First-principles data

PET-OMAD-S (machine-learned potential) gives tetragonal V2LaSi2C (P4/mmm) a unit-cell volume of 89.85 Å³, a number of atoms in the cell of 6 and a volume per atom of 14.98 Å³.

DFT (r2SCAN) gives rhombohedral SnNbP3O12 (R3c) a conventional cell volume (hexagonal axes) of 1465 Å³ and a number of formula units Z of 6.

PBE+D3(BJ) gives GaAl2 (P-3m1) a unit cell volume (Z = 1) of 49.24 Å³.

DFT (r2SCAN) predicts that orthorhombic AlTaB (Cmcm) has a unit cell volume of 149.3 Å³, a number of atoms in the cell of 12 and a volume per atom of 12.44 Å³.

hybrid DFT (HSE06) gives orthorhombic TaMn3O8 (Cmmm) a unit cell volume of 242.9 Å³ and a number of atoms in the cell of 24.

DFT (PBEsol) predicts that YAgCuIn (F-43m) has a volume of the conventional unit cell (Z = 4) of 304.0 Å³.

PBE+U gives tetragonal Ta2Gd2EuO9 (I4/mmm) a unit-cell volume (28 atoms) of 390.9 Å³ and a volume per atom of 13.96 Å³.

DFT (PBEsol) gives cubic CuRuP (F-43m) a conventional cell volume of 158.4 Å³ and a number of atoms in the cell of 12.